Simulation summary

According to r²SCAN, Ba5(BO3)3Cl (space group C2221, no. 20) (remark: signs depend on the cell's orientation) has an electronic contribution to the electro-optic coefficient r63 of 0.24 pm/V, an electronic contribution to the electro-optic coefficient r52 of 0.24 pm/V and an electronic contribution to the electro-optic coefficient r41 of 0.25 pm/V.

At the GGA-PBEsol level, MgCd3S3Te (space group Pmn21, no. 31) (keeping the MgHg3S3Te lattice) shows a wavenumber of the lowest-lying optical phonon at the Brillouin zone centre (negative if imaginary) of 36.04 cm^-1.

According to r2SCAN+rVV10, MnMoS4 (manganese molybdenum sulfide) (space group Cmm2, no. 35) has a ΔEf of -0.71 eV atom⁻¹.

At the r2SCANh level, C15 LaRu2 (space group Fd-3m, no. 227) shows a spin moment at the La site of 0.18 Bohr magnetons and a spin moment at the Ru site of 1.14 Bohr magnetons.

At the HSE level, C2H5O3Re (space group P21/c) shows a calculated smallest direct gap of 5.10 eV, a calculated electronic band gap Eg with SOC included of 5.00 eV and a calculated minimum direct band gap with spin-orbit coupling of 5.03 eV.

According to r2SCAN+rVV10, Im-3m K(110) on Pnma GdGaO3(100) has a shortest nearest-neighbor distance across the interface of 2.69 angstrom and an interfacial dipole of -0.789 eV.

According to r2SCAN+D3(BJ), SnPt2S2Se4 (space group C2/m, no. 12) has a calculated density of 7.437 g cm⁻³, an average nearest-neighbor distance of 2.464 angstrom, an a of 12.96 angstrom, a b lattice parameter of 3.707 angstrom, a c-axis lattice parameter of 8.428 angstrom and a conventional unit cell angle β of 101.4 degrees.

At the r²SCAN level, Ba2Pt4SnSb3 (barium platinum tin antimonide) (space group P-4m2, no. 115) shows a ΔEf of -0.89 eV atom⁻¹.

At the MACE-MPA-0 (machine-learned potential) level, Ba6MgZnO8 (barium magnesium zinc oxide) (space group R32, no. 155) shows a wavenumber of the lowest-lying optical phonon at the Brillouin zone centre (negative if imaginary) of 50.75 cm^-1.

According to r²SCAN, the Tm-Zn compound TmZn2 (space group Imma, no. 74) has an electric field gradient (EFG) Vzz at zinc nuclei of 5.35 ×10²¹ V/m², a (Vxx − Vyy)/Vzz at the Zn site of 0.02, an unsigned quadrupole coupling constant (QCC) of Zn of 15.8 MHz and a highest-frequency Zn NQR line of 4.73 MHz.

At the r²SCAN level, the Sr-Rh-Ga compound SrRhGa4 (space group Cmcm, no. 63) shows a strontium 4d density of states at the Fermi energy per eV per strontium atom of 0.39, a rhodium 4d density of states at the Fermi energy per eV per rhodium atom of 0.41, a gallium 4s density of states at the Fermi energy per eV per gallium atom of 0.046 and a gallium 4p density of states at the Fermi energy per eV per gallium atom of 0.32.

According to RPBE, the (10-10) surface of Zr7Pt3 (space group P63mc) has a RPBE-calculated hydrogen adsorption energy ΔE_H* of -0.81 eV.